We ran r²SCAN on PbAlIrO₆ [P3̄1c] and found that its Ir-projected spin moment magnitude from a calculation with spin-orbit coupling is 0.66 Bohr magnetons.
When V₆AuGa [Pm3̄] is calculated with r²SCAN, the V-projected spin moment magnitude from a calculation with spin-orbit coupling is 1.09 Bohr magnetons.
We ran r²SCAN on CoAuTe₂ [R3̄m] and found that its Co-projected spin moment magnitude from a calculation with spin-orbit coupling is 0.16 Bohr magnetons and its net spin moment μS from a spin-orbit calculation is 0.09 μB per formula unit.
We ran r²SCAN on PuIrH3 [P-1] and found that its Pu-projected spin moment magnitude from a calculation with spin-orbit coupling is 4.20 Bohr magnetons and its net spin moment μS from a spin-orbit calculation is 4.85 μB per formula unit.
When FePdPt₆ [P4/mmm] is calculated with r²SCAN, the Fe-projected spin moment magnitude from a calculation with spin-orbit coupling is 3.52 Bohr magnetons, the Pd-projected spin moment magnitude from a calculation with spin-orbit coupling is 0.11 Bohr magnetons, the Pt-projected spin moment magnitude from a calculation with spin-orbit coupling is 0.28 Bohr magnetons and the net spin moment μS from a spin-orbit calculation is 5.12 μB per formula unit.
When HfCr₆Ga₆ [Imm2] is calculated with r²SCAN, the Cr-projected spin moment magnitude from a calculation with spin-orbit coupling is 2.74 Bohr magnetons.
We ran r²SCAN+rVV10 on BaHgPuTe₃ [P2₁/m] and found that its Pu-projected spin moment magnitude from a calculation with spin-orbit coupling is 4.76 Bohr magnetons.
When TiFePtZn [F4̄3m] is calculated with r²SCAN, the Fe-projected spin moment magnitude from a calculation with spin-orbit coupling is 2.59 Bohr magnetons.
We ran r²SCAN+U on CsPuCl₅ [Immm] and found that its Pu-projected spin moment magnitude from a calculation with spin-orbit coupling is 3.67 Bohr magnetons and its net spin moment μS from a spin-orbit calculation is 3.87 μB per formula unit.
We ran r²SCAN on Fe₄Pd₄Pt [I4/mmm] and found that its Fe-projected spin moment magnitude from a calculation with spin-orbit coupling is 3.30 Bohr magnetons, its Pd-projected spin moment magnitude from a calculation with spin-orbit coupling is 0.38 Bohr magnetons, its Pt-projected spin moment magnitude from a calculation with spin-orbit coupling is 0.44 Bohr magnetons and its net spin moment μS from a spin-orbit calculation is 14.69 μB per formula unit.
When Sr₂Pb₂CuFeO₆ [Pmc2₁] is calculated with r²SCAN+U, the Fe-projected spin moment magnitude from a calculation with spin-orbit coupling is 3.85 Bohr magnetons.
We ran r²SCAN on Ti2FeNiIr2Al2 [P-4m2] and found that its Fe-projected spin moment magnitude from a calculation with spin-orbit coupling is 1.39 Bohr magnetons.
When Rb3SrNp2O9 [P-3m1] is calculated with r²SCAN, the Np-projected spin moment magnitude from a calculation with spin-orbit coupling is 0.47 Bohr magnetons.
We ran r²SCAN+U on CaNp(PO₄)₂ [C2] and found that its Np-projected spin moment magnitude from a calculation with spin-orbit coupling is 2.55 Bohr magnetons and its net spin moment μS from a spin-orbit calculation is 2.87 μB per formula unit.
When In₃NpBr₆ [P2₁/c] is calculated with r²SCAN+U, the Np-projected spin moment magnitude from a calculation with spin-orbit coupling is 3.65 Bohr magnetons and the net spin moment μS from a spin-orbit calculation is 3.88 μB per formula unit.
We ran r²SCAN+U+rVV10 on TlCuMnCl₅ [C2/c] and found that its Cu-projected spin moment magnitude from a calculation with spin-orbit coupling is 0.52 Bohr magnetons, its Mn-projected spin moment magnitude from a calculation with spin-orbit coupling is 4.36 Bohr magnetons and its net spin moment μS from a spin-orbit calculation is 4.00 μB per formula unit.